Within GGA-PBE, WNiP8 (tungsten nickel phosphide) (space group P-31c) is found to have a volume of the unit cell of 296.6 Å³, a number of atoms in the cell of 20 and a volume per atom of 14.83 Å³.